Computed values

Eu2BN2Br (space group R-3m); r²SCAN; isochoric heat capacity (50 K): 48.0 J/(mol K); isochoric heat capacity (100 K): 78.6 J/(mol K); isochoric heat capacity (200 K): 107.4 J/(mol K); isochoric heat capacity (298 K): 120.0 J/(mol K); isochoric heat capacity (600 K): 136.2 J/(mol K); isochoric heat capacity (1000 K): 143.4 J/(mol K)
strontium fluoroberyllate (SrBeF4) (space group No. 14); r²SCAN; isochoric heat capacity (50 K): 25.8 J/(mol K); isochoric heat capacity (100 K): 60.0 J/(mol K); isochoric heat capacity (200 K): 97.2 J/(mol K); isochoric heat capacity (298 K): 115.8 J/(mol K); isochoric heat capacity (600 K): 138.0 J/(mol K); isochoric heat capacity (1000 K): 145.2 J/(mol K)
MgCdTe2 (space group Pm); r2SCAN+rVV10; isochoric heat capacity (50 K): 45.6 J/(mol K); isochoric heat capacity (100 K): 73.6 J/(mol K); isochoric heat capacity (200 K): 91.2 J/(mol K); isochoric heat capacity (298 K): 95.6 J/(mol K); isochoric heat capacity (600 K): 98.8 J/(mol K); isochoric heat capacity (1000 K): 99.2 J/(mol K)
YIrGe2 (space group Immm); r²SCAN; isochoric heat capacity (50 K): 31.6 J/(mol K); isochoric heat capacity (100 K): 66.8 J/(mol K); isochoric heat capacity (200 K): 88.8 J/(mol K); isochoric heat capacity (298 K): 94.8 J/(mol K); isochoric heat capacity (600 K): 98.4 J/(mol K); isochoric heat capacity (1000 K): 99.2 J/(mol K)